monoclinic Ti3NbCo4Ni2Al2 (space group Cm); DFT-r2SCAN; density of states within about 0.4 eV of the Fermi level 0.776 states/eV per atom; highest zone-centre vibration of the computed cell 346.3 cm⁻¹